Simulation summary

* AcPdSi₃ (actinium palladium silicide) in I4mm: r²SCAN N(E_F) including spin-orbit coupling 0.23 per eV per atom
* LaCu₂Sb₂ (lanthanum copper antimonide) in Cmcm: r²SCAN N(E_F) including spin-orbit coupling 0.25 per eV per atom